[r2SCAN+U shifted to the HSE06 gap] Ce2Ba3O6 (C2/m): theoretical absorption edge offset above E_g = 0.09 eV, energy at which direct absorption first reaches 10 per micrometre = 1.57 eV, direct optical absorption coefficient α at λ = 589 nm = 6.2 per μm, maximum theoretical PV efficiency for a 0.5-micrometer-thick absorber (direct absorption only) = 30.0 %
[r2SCAN] Ru2CoLa2 (Immm): La-site V_zz = 5.87 ×10²¹ V/m², η of the EFG at La = 0.60, abs(C_Q) for La = 29.2 MHz, La NQR frequency ν_NQR (highest line) = 6.03 MHz, Co-site V_zz = 4.24 ×10²¹ V/m², η of the EFG at Co = 0.05
[r2SCAN] In5MnCa (P4/mmm): Ca-site V_zz = -0.21 ×10²¹ V/m², η of the EFG at Ca = 0.00, abs(C_Q) for Ca = 0.212 MHz, Ca NQR frequency ν_NQR (highest line) = 0.045 MHz, Mn-site V_zz = -1.03 ×10²¹ V/m², η of the EFG at Mn = 0.00
[r2SCAN with HSE06 band edges] SrO2H2 (Pnma), Tm on the Sr site (TmSr), under the most favorable growth conditions for the defect (remark: further charges may be stable): defect formation energy ΔH_D,q (q = +1, E_F = E_V) = -2.58 eV, defect formation energy ΔH_D,q (q = 0, E_F = E_V) = 3.14 eV, defect formation energy ΔH_D,q (q = -1, E_F = E_V) = 8.80 eV
[r2SCAN] Cs2AgF3 (Immm): lowest zone-center optical phonon frequency (negative if imaginary) = -96.91 cm-1, one-third of the trace of the high-frequency dielectric tensor = 2.612, n_avg (long-wavelength limit, mean over directions) = 1.616
[r2SCAN] Ba3Te2O9 (P6_3/mmc): theoretical minimum direct band gap = 3.40 eV
[TASK] PtLaSbO6 (P312), (0001) plane strained biaxially by +0.8%: theoretical band gap E_g = 2.96 eV
[r2SCAN] hexagonal Pd2Ge (P-62m), (0001) biaxial strain, ε_∥ = +3%, ε_⊥ = 0: lowest zone-center optical phonon frequency (negative if imaginary) = 34.63 cm-1
[r2SCAN+U] NaAg2UCl8 (P-1): electron effective mass at 2° from [011] = 6.1 m₀, m_e* at 3° from the (100) plane normal = 22 m₀, electron effective mass at 15° from [01−1] = 40 m₀
[r2SCAN] CaTa2O6 (Pnma): rms displacement u_rms of O along [100] at T = 298 K = 0.075 Å, rms displacement of O along the b axis at 298 K = 0.073 Å, square root of the c-axis mean-square displacement (MSD) of O at 298 K = 0.076 Å
[r2SCAN shifted to the HSE06 gap] Cr3KS5 (C2/m): RI (long-wavelength limit) = 2.74, high-frequency dielectric constant = 7.52, real refractive index (589 nm) = 3.11, Δn (long-wavelength limit) = 0.159, birefringence Δn at 589 nm = 0.245, energy at which direct absorption first reaches 1 per micrometre = 2.48 eV
[rVV10] ordered In0.125Ga0.875Se0.75S0.25 (P3m1), pressurized to 0.5 GPa: lowest zone-center optical phonon frequency (negative if imaginary) = 14.22 cm-1